First-principles data

compound; symmetry; case; functional; remark; result
Rb2NaCmF6; I4/m; -; r²SCAN; -; volume 18.1 Å3/atom
Li2AgNpCl8; P-1; -; r2SCAN+rVV10; -; "NN Li–Cl separation 2.35 Å; NN Ag–Cl separation 2.44 Å; NN Np–Cl separation 2.56 Å"
Hf3ZrN3; I-43m; -; r²SCAN; -; "Hf 5d projected DOS at the Fermi level (states/eV per Hf atom) 0.51; Zr 4d projected DOS at the Fermi level (states/eV per Zr atom) 1.06; N 2p projected DOS at the Fermi level (states/eV per N atom) 0.12"
La4LuSc2AlO12; P-1; -; r²SCAN; -; theoretical min. direct gap 4.38 eV
bismuthinite (Bi2S3); Pnma; S on Bi's site, site 4c at 0.01 0.25 0.17, in the growth that favours it most; r2SCAN+rVV10 with HSE06 band edges; -; energy of defect formation with the Fermi level at the gap centre 0.95 eV
ordered ZnS0.5Se0.5; Pmn21; -; PET-OMat-S (machine-learned potential); -; volume 21.8 Å3/atom
Co2PaOsO8; Cmmm; -; r2SCAN+U; -; net spin moment 0.00 μB/atom
Al substituting for Ge at the NiGe(010)/Ge(001) interface; -; impurity sheet density 1.55×10¹⁴ cm⁻²; HSE; "a coarse k-mesh; a lone dopant may differ; an idealized interface; the same calculation in r2SCAN failed its lab check"; n-SBH shift relative to the undoped interface 0.02 eV